Calculated properties

* YOBr/GeI2 heterobilayer: r²SCAN+rVV10 with HSE06 band edges conduction band offset Ec(YOBr) − Ec(GeI2) 1.43 eV
* WSeTe on InSe: r²SCAN+rVV10 with HSE06 band edges conduction band offset Ec(WSeTe) − Ec(InSe) 0.838 eV
* HfSe2/Mo0.75W0.25Te2 heterobilayer: r²SCAN+rVV10 with HSE06 band edges conduction band offset Ec(HfSe2) − Ec(Mo0.75W0.25Te2) -0.993 eV
* MoTeS/ZrSSe heterobilayer: r²SCAN+rVV10 with HSE06 band edges conduction band offset Ec(MoTeS) − Ec(ZrSSe) 0.194 eV